DFT results

formula	symmetry	system	theory	remark	formation energy [eV/atom]
Cs2NaRhI6	Fm-3m, no. 225	-	r2SCAN+rVV10	-	-1.11
Y3Ga4	Cmcm, no. 63	-	DFT (r2SCAN)	-	-0.69
MnCrF5	C2/c, no. 15	-	hybrid DFT (HSE06)	-	-2.99
Cu2ZrSTe2	C2/m	-	r2SCAN+D3(BJ)	doubtful: it includes the strain energy of another functional's geometry	-0.76
Ge4S2SeTe	R3m, no. 160	-	AM05	doubtful: it includes the strain energy of another functional's geometry	-0.22
Cu2Ga5O2N	C2/m, no. 12	-	DFT (r2SCAN)	-	-0.75
Ta5Ru	Cmmm, no. 65	-	PET-MAD-S 1.6 (machine-learned potential)	-	-0.16
Fe2CuAl2	R-3m, no. 166	-	DFT (r2SCAN)	-	-0.20
CaZnSn	P6_3/mmc, no. 194	-	DFT (r2SCAN)	-	-0.57
Hf3NbRh2	P4/mmm, no. 123	-	DFT (r2SCAN)	-	-0.61
RbLiAl2Cl8	R-3, no. 148	-	r2SCAN+rVV10	-	-2.03
AuCuSO	R3m, no. 160	-	DFT-PBEsol	-	0.03
TbCo6Ge6	P6/mmm, no. 191	-	DFT (r2SCAN)	-	-0.20
Rb3Ca2PbBr9	P-3m1, no. 164	-	r2SCAN+rVV10	-	-1.90
Mo2AlC MAX phase	P63/mmc	-	DFT (r2SCAN)	-	-0.17
RbKReH9	Pnma	-	DFT (r2SCAN)	-	-0.31
Ni2O(PO4)	I41/amd	-	r2SCAN+U	-	-1.75
Zr4SnC2S	P-6m2, no. 187	-	DFT (r2SCAN)	-	-1.22
MnSi2CN2	P6_3mc, no. 186	-	DFT (r2SCAN)	-	-0.75
Cs4Hg3Zn3Ge2Se12	C2/c, no. 15	-	DFT (r2SCAN)	-	-0.80
Rb3CuHg2F9	C2/m	-	DFT (r2SCAN)	-	-2.23
CaSn5Te6	C2/m, no. 12	-	r2SCAN+rVV10	-	-0.54
YTiSbO6	P312, no. 149	-	DFT (r2SCAN)	-	-2.84
LaPdCd	P-62m	-	DFT (r2SCAN)	-	-0.73
C19H13ClN2O2	P-1	-	r2SCAN+rVV10	-	-0.07
BaUP2	R-3m	-	DFT (r2SCAN)	-	-1.30
Sc5Sb4S	Immm	-	MACE-MPA-0 (machine-learned potential)	-	-1.09
C7H12N12O4S	P-1, no. 2	-	r2SCAN+rVV10	-	-0.12
IrPd2Al3	P4/mmm, no. 123	-	DFT (r2SCAN)	-	-0.93
HfZrB4	P6/mmm, no. 191	2 + 2 superlattice	hybrid DFT (HSE06)	-	-1.10
Pb2Zn2S3Te	Amm2, no. 38	-	DFT (r2SCAN)	-	-0.53
Cu1.5Ag0.5ZnSiS4	Pc, no. 7	random alloy	DFT (r2SCAN)	-	-0.65